Simulation summary

compound	symmetry	system	functional	remark	result
monoclinic NiMn2N2	C2/m	-	r2SCAN meta-GGA	-	electronic DOS at the Fermi energy 0.50 per eV per atom
tetragonal KBa3La4V8O24	P4/mmm	-	r2SCAN meta-GGA	-	net magnetization 0.00 μB/atom
orthorhombic Ga2Se2S (100) surface	Imm2	-	r2SCAN+rVV10	-	surface energy per unit area 0.54 J m-2
NiAu2Zn	I-4m2	-	BEEF-vdW	-	(ρλ)_ab 14.22 10⁻¹⁶ Ω m²; ρ × λ parallel to the c axis 7.459 10⁻¹⁶ Ω m²
orthorhombic CsErSiS4 (010) surface	P212121	terminated by half a layer of S, with S beneath, from the bulk band edges	HSE06 hybrid DFT	4f levels left out	CBM depth below vacuum 2.62 eV
Mg2P2O7	P21/c	on the lattice of Fe2P2O7	DFT (PBEsol)	-	hole effective mass m_h* harmonically averaged over directions 3.419 mₑ
orthorhombic Co2AlB2	Cmmm	-	r2SCAN meta-GGA	-	net magnetization 0.00 μB/atom
tetragonal HoAgS2	P43212	-	r2SCAN shifted to the HSE06 gap	4f levels left out	calculated optical absorption onset relative to E_g 0.31 eV; direct absorption onset at α = 10 μm⁻¹ 3.49 eV; coefficient of direct absorption for 589 nm light 0.00 per μm; ideal PCE at 0.5 μm absorber thickness (direct transitions only) 5.4 %
Rb3PaU2O9	P-3m1	-	r2SCAN meta-GGA	-	ab-plane effective electron mass 5.3 mₑ; electron mass parallel to the c-axis 6.6 mₑ
tetragonal Ca2TiIr3Ge4	P-4m2	-	r2SCAN meta-GGA	-	ΔH_f -0.66 eV/atom
tetragonal Mn2Fe4Al2C	P4/mmm	-	r2SCAN meta-GGA	-	R at λ = 450 nm 47 %; R at λ = 550 nm 54 %; R at λ = 633 nm 56 %; R at λ = 650 nm 57 %
S-phase MgCuAl2	-	-	r2SCAN meta-GGA	-	elastic modulus c44 51.6 GPa; elastic modulus c55 78.8 GPa; elastic modulus c66 41.9 GPa